Task: estimate the DFT (r2SCAN) result for ZnSrS2 (P21/c).
Answer: total spin moment 0.00 μB/formula unit

Q: What does DFT (r2SCAN) give for Ni2Zn3 (P21/m)?
A: The total spin moment is 0.00 μB/formula unit.

Q: What does DFT (r2SCAN) give for Cu2SiS3 (Cmc21)?
A: The total spin moment is 0.00 μB/formula unit.

Task: estimate the DFT (LDA) result for CrAuSe2 (R3m) (remark: other calculations of this phase find no net moment).
Answer: total spin moment 2.99 μB/formula unit

Q: What does HSEsol give for IrBi8Ag7Cs16Br48 (I4/m)?
A: The total spin moment is 0.00 μB/formula unit.

Q: What does DFT (r2SCAN) give for AlGa2IrGd3Ge2 (Amm2)?
A: The total spin moment is 0.00 μB/formula unit.

Task: estimate the DFT (r2SCAN) result for Co4Ti3Mg (R-3m).
Answer: total spin moment 2.02 μB/formula unit

Task: estimate the hybrid DFT (HSE06) result for Ir2EuSi2 (I4/mmm).
Answer: total spin moment 7.01 μB/formula unit

Q: What does DFT (r2SCAN) give for LaYGa2O6 (Pmn21)?
A: The total spin moment is 0.00 μB/formula unit.

Q: What does DFT (r2SCAN) give for W7Os3B2C6 (P3m1)?
A: The total spin moment is 0.00 μB/formula unit.

Task: estimate the DFT (r2SCAN) result for RuMn3Hf2 (R-3m) (remark: another spin order may be lower).
Answer: total spin moment 6.68 μB/formula unit

Task: estimate the DFT (r2SCAN) result for NiCo4Mn (P-6).
Answer: total spin moment 11.17 μB/formula unit